DFT results

[harmonic phonons (r2SCAN+U, with PBEsol+U's Born charges)] ZnFe₆O₇ (R3̄): ratio of upper to lower edge of the lowest phonon band gap (r2SCAN+U, 1 if no gap) = 1, phonon zero-point energy E_ZP from r2SCAN with a Hubbard U correction = 53.2 meV/atom, r2SCAN+U vibrational entropy S_vib at 298 K = 307 J/(mol K), phonon heat capacity at 298 K in the harmonic approximation (r2SCAN+U) = 294 J/(mol K)
[PET-OMAD-S (machine-learned potential)] Al3PAs2 (P3m1): absolute entropy at 298.15 K = 157.32 J/(mol K)
[PBEsol, quasi-harmonic to first order, at constant pressure] SmTm (Fd3̄m): molar heat capacity C_p at room temperature using the PBEsol functional = 51.6 J/(mol K)
[PBEsol, harmonic] R-phase BiFeO₃: edge ratio ν_high/ν_low of the lowest-frequency vibrational band gap calculated with PBEsol (1 if no gap opens) = 1.31, phonon zero-point energy (ZPE) with the PBEsol functional = 51.8 meV/atom, PBEsol vibrational entropy S_vib at 298 K = 123.5 J/(mol K), constant-volume heat capacity at 298 K (PBEsol, harmonic approximation) = 105.0 J/(mol K)